{"compound": "BiCl8Mn2", "space_group": "P-1, triclinic", "method": "r²SCAN+U+rVV10", "electrons per atom (filled shells, Bi 6s)": 2.0, "band centre from the valence band top (filled shells, Bi 6s) [eV]": -9.40, "electrons per atom (filled shells, Bi 6p)": 1.8, "electrons per atom (filled shells, Mn 3d)": 5.1, "band centre from the valence band top (filled shells, Mn 3d) [eV]": -3.53, "electrons per atom (filled shells, Cl 3p)": 5.5}
{"compound": "GaHo3S6", "space_group": "Cmc2_1, orthorhombic", "method": "DFT (r2SCAN)", "elastic constant (C44) [GPa]": 26.4, "elastic constant (C55) [GPa]": 28.7, "elastic constant (C66) [GPa]": 26.1}
{"compound": "D03 AlCu3", "system": "+2% biaxial strain in the (111) plane", "method": "DFT-LDA", "lowest optical phonon at the zone centre (negative if imaginary) [cm⁻¹]": 165.6}
{"compound": "IrO10Si4", "space_group": "P4/ncc, tetragonal", "method": "DD-r²SCANH", "largest spin moment on one atom [μB]": 1.620}